First-principles data

crystal & symmetry & functional & result \\
\hline
Ti5Sb3 & P63/mcm & DFT (r2SCAN) & conventional cell volume (16 atoms) 303.8 Å³ \\
Bi3 Sb5 Sc10 Te2 & No. 38 & DFT (r2SCAN) & unit cell volume (40 atoms) 1041 Å³; volume per atom 26.02 Å³ \\
Sn1 Sr2 & No. 62 & hybrid DFT (HSE06) & volume of the unit cell (12 atoms) 461.2 Å³; volume per atom 38.43 Å³ \\
Mo1 S1 Se1 & No. 160 & r2SCAN+rVV10 & unit cell volume (hexagonal axes) 699.5 Å³; number of atoms in the cell 36 \\